{"compound": "RuCo3GeSi3", "space_group": "R3", "method": "r²SCAN", "mass density [g/cm^3]": 7.763, "⟨dNN⟩ [Å]": 2.326, "cell length a [Å]": 6.359, "length of lattice vector c [Å]": 7.966, "Ru-site bond length averaged over the 13 nearest neighbours [Å]": 2.617}
{"compound": "calcium magnesium bismuth iodide (CaMgBiI)", "space_group": "R-3m", "method": "r2SCAN+rVV10", "formation energy [eV per atom]": -1.12}
{"compound": "HZO", "space_group": "P-4m2", "system": "electrons in the conduction band", "method": "r2SCAN + spin-orbit coupling", "Seebeck coefficient at 600 K and a carrier concentration of 1e+18 cm⁻³ [uV/K]": -643, "Seebeck coefficient at 600 K and a carrier concentration of 1e+19 cm⁻³ [uV/K]": -446, "Seebeck coefficient at 600 K and a carrier concentration of 1e+20 cm⁻³ [uV/K]": -263, "Seebeck coefficient at 600 K and a carrier concentration of 1e+21 cm⁻³ [uV/K]": -144}
{"compound": "lanthanum cobalt germanide (LaCoGe)", "space_group": "P4/nmm", "system": "(001) surface", "method": "r²SCAN", "E_vac − EF [eV]": 1.93}
{"compound": "I4/mcm BaTe2(101) on P4/nmm BiOF(001)", "method": "r2SCAN+rVV10 with HSE06 band edges", "valence band lineup (film measured from the substrate) [eV]": 3.17, "conduction band lineup (film measured from the substrate) [eV]": 0.0500}
{"compound": "BaPdHgGa intermetallic", "space_group": "R3m", "method": "LDA", "electronic density of states near the Fermi level (within about 0.2 eV) [states/eV per atom]": 0.571, "mean magnitude of the group velocity on the Fermi surface [10⁵ m/s]": 5.194}
{"compound": "C6H11NO", "space_group": "C2/c", "method": "r2SCAN+rVV10", "mean atoms-in-molecules (AIM) charge on C [e]": 0.32, "mean atoms-in-molecules (AIM) charge on H [e]": 0.06, "mean atoms-in-molecules (AIM) charge on O [e]": -1.27, "mean atoms-in-molecules (AIM) charge on N [e]": -1.34}
{"compound": "Sc2AlHg intermetallic", "space_group": "Fm-3m", "system": "on the lattice of Sc2AlIn", "method": "HSE", "minimum optical phonon frequency ω_min at the Γ point (imaginary modes negative) [cm⁻¹]": 112.2}
{"compound": "NaLi2P", "space_group": "Fm-3m", "method": "GGA-PBEsol", "elastic constant C44 [GPa]": 33.14, "polycrystalline Poisson's ratio ν (Hill average)": 0.205, "polycrystalline longitudinal elastic wave velocity vl [km s⁻¹]": 6.493, "transverse sound velocity vt of the polycrystalline aggregate [km s⁻¹]": 3.956, "elastic Debye temperature θD [K]": 528.3}
{"compound": "film of CaGe on 6H-SiC(000-1)", "method": "r²SCAN", "interface energy per unit area [J m⁻²]": 1.82}
{"compound": "TiCoPt6 intermetallic", "space_group": "P4/mmm", "method": "r2SCAN + spin-orbit coupling", "spin-only saturation magnetization μ₀M_s [T]": 0.31}
{"compound": "yttrium tungsten nitride (YWN3)", "space_group": "R3c", "method": "DD-RSH-CAM with spin-orbit coupling", "calculated band-gap energy [eV]": 2.26}
{"compound": "AgScHfS4", "space_group": "Imma", "method": "HSE06 + spin-orbit coupling", "thermopower S (undoped, T = 900 K) [uV/K]": -140}
{"compound": "Sc8CS3", "space_group": "R-3m", "method": "r²SCAN", "Drude plasma frequency [eV]": 2.00, "vF,rms [×10⁵ m/s]": 2.53, "product of resistivity and mean free path [×10⁻¹⁶ Ω m²]": 35.1, "lowest plasma frequency ωp [eV]": 1.67, "maximum Drude plasma frequency [eV]": 2.14, "product of resistivity and electron mean free path along the most favourable axis [×10⁻¹⁶ Ω m²]": 32.1}
{"compound": "Au2CsPSe4", "space_group": "I222", "method": "r2SCAN+rVV10", "mean atoms-in-molecules (AIM) charge on Cs [e]": 0.81, "mean atoms-in-molecules (AIM) charge on Au [e]": -0.01, "mean atoms-in-molecules (AIM) charge on P [e]": 0.50, "mean atoms-in-molecules (AIM) charge on Se [e]": -0.32}
{"compound": "Y3Ni2MnAl3", "space_group": "P-62m", "system": "spins 120° spiral", "method": "GGA-PBEsol", "remark": "doubtful", "energy relative to the solution from a ferromagnetic initial guess [meV per Mn atom]": -25.55}
{"compound": "scandium indium titanium sulfide (Sc3In3TiS8)", "space_group": "R-3m", "method": "r²SCAN", "formation energy [eV per atom]": -1.50}
{"compound": "MgCoSn intermetallic", "space_group": "Pnma", "method": "r²SCAN", "EFG Vzz (Mg) [×10²¹ V/m²]": 2.27, "asymmetry parameter of the electric field gradient at Mg": 0.76, "Mg quadrupolar coupling magnitude [MHz]": 10.9, "highest-frequency Mg NQR line [MHz]": 3.01, "EFG Vzz (Co) [×10²¹ V/m²]": 2.31, "asymmetry parameter of the electric field gradient at Co": 0.33}
{"compound": "sodium aluminum sulfide (NaAlS2)", "space_group": "R-3m", "method": "PET-MAD-S 1.6 (machine-learned potential)", "V/N [Å^3/atom]": 21.5}
{"compound": "SnSr2S3F2", "space_group": "Pnma", "method": "r2SCAN, corrected for spin-orbit coupling", "calculated band-gap energy [eV]": 2.52, "experimental value": "SnSr2S3F2 (orthorhombic): band gap 3.06 eV"}
{"compound": "CuAgZn6 intermetallic", "space_group": "P-6m2", "method": "r²SCAN", "small-sphere absorption in water over the 400–700 nm range [μm²/μm³]": 9.5, "small-sphere absorption in water over the 700–1350 nm range [μm²/μm³]": 5.0}
{"compound": "VPd5 intermetallic", "space_group": "Cmmm", "system": "(010) surface, 11.4 Å film", "method": "HISS", "magnetic moment per atom [Bohr magnetons per atom]": 0.25}
{"compound": "WC-type niobium nitride", "space_group": "P-6m2", "method": "r²SCAN", "width of the photon-energy interval showing hyperbolic behaviour [eV]": 0.00, "CIE 1976 a,b chroma": 2, "lightness index L*": 72, "colour coordinate a*": 0.00, "yellowness (b*)": -2, "solar-weighted absorptance of a planar surface [%]": 57}
{"compound": "ScRhZn intermetallic", "space_group": "Cmcm", "method": "r²SCAN", "ε1 at 633 nm": -0.69, "imaginary permittivity ε″ at 633 nm": 15}